Calculated properties

PET-OMAD-S (machine-learned potential) run on InAlPAs (space group R3m, #160) finished: unit cell volume (hexagonal axes) = 289.4 Å³, number of formula units Z = 3
TM run on TiRu₂Si (space group Fm3̄m, #225) finished: unit cell volume (Z = 4) = 211.4 Å³
r2SCAN+rVV10 run on NbV₂Se₆ (space group C2/m, #12) finished: unit cell volume (18 atoms) = 394.0 Å³
DFT-r2SCAN run on Eu2O2I (space group P-3m1) finished: unit cell volume (Z = 1) = 109.5 Å³
DFT (LDA) run on YZrN₂ (space group R3̄m, #166) finished: unit cell volume (hexagonal axes) = 151.1 Å³, number of atoms in the cell = 12
rVV10 run on 1T-PdSe2 (space group P-3m1) finished: unit cell volume (Z = 1) = 63.39 Å³, volume per atom = 21.13 Å³
r2SCAN+rVV10 run on NiPSe4 (space group C2/m) finished: unit cell volume (Z = 2) = 242.4 Å³, volume per atom = 20.20 Å³
DFT-r2SCAN run on Ni6MnS8 (space group Fm-3m) (remark: doubtful) finished: unit cell volume = 844.0 Å³, number of atoms in the cell = 60
DFT-r2SCAN run on Cu₄MgO₅ (space group I4/m, #87) finished: unit cell volume = 192.8 Å³, number of atoms in the cell = 20, volume per atom = 9.640 Å³
MACE-MPA-0 (machine-learned potential) run on BaCuZn2 (space group R-3m) finished: unit cell volume (hexagonal axes) = 295.6 Å³, number of atoms in the cell = 12, volume per atom = 24.64 Å³
vdW-DF-cx run on HfZrSe₄ (space group C2/m, #12) finished: unit cell volume = 298.0 Å³, number of formula units Z = 2
DFT-r2SCAN run on Lu2Re2C3 (space group C2/m) finished: unit cell volume (14 atoms) = 192.5 Å³, volume per atom = 13.75 Å³
AM05 run on Ba₃Dy₂P₄S₁₆ (space group Pbcn, #60) finished: unit cell volume = 2486 Å³, number of formula units Z = 4, volume per atom = 24.86 Å³
DFT-PBEsol run on HfTa2Fe3 (space group P4/mmm) finished: unit cell volume (6 atoms) = 85.27 Å³
DFT-r2SCAN run on Mg₄Zr (space group I4/mmm, #139) finished: unit cell volume = 222.0 Å³, number of atoms in the cell = 10
r2SCAN+SOC run on Ti2Ni (space group I4/mcm) finished: unit cell volume (Z = 4) = 176.3 Å³, volume per atom = 14.70 Å³
DFT-r2SCAN run on V₂CrCo₃Ga₂ (space group Pn3̄m, #224) finished: unit cell volume = 190.7 Å³, number of formula units Z = 2, volume per atom = 11.92 Å³
DFT-r2SCAN run on In4Cd3 (space group R-3m) finished: unit cell volume (hexagonal axes, Z = 3) = 536.4 Å³
DFT-r2SCAN run on HfNbSi (space group P4/nmm, #129) finished: unit cell volume = 106.3 Å³, number of atoms in the cell = 6
PET-MAD-S 1.6 (machine-learned potential) run on ScPd₂Ga (space group P6₃/mmc, #194) finished: unit cell volume (8 atoms) = 135.5 Å³
MACE-MPA-0 (machine-learned potential) run on WMo₅ (space group P4/mmm, #123) finished: unit cell volume = 94.33 Å³, number of atoms in the cell = 6, volume per atom = 15.72 Å³
DFT-PBEsol run on Y₄CoPd (space group C2/c, #15) finished: unit cell volume = 577.7 Å³, number of atoms in the cell = 24
DFT-r2SCAN run on PdSi₃ (space group R3̄m, #166) finished: unit cell volume (hexagonal axes, 24 atoms) = 428.4 Å³
MACE-MPA-0 (machine-learned potential) run on Zn2Hg2SeTe3 (space group P3m1) finished: unit cell volume = 254.7 Å³, number of formula units Z = 1